Task: estimate the HSE result for zinc-blende BP (F-43m).
Answer: cell volume V 92.26 Å³ and number of formula units Z 4

Task: estimate the r²SCAN+rVV10 result for RbOH·H₂O (Cmc2₁).
Answer: volume of the conventional unit cell (24 atoms) 275.0 Å³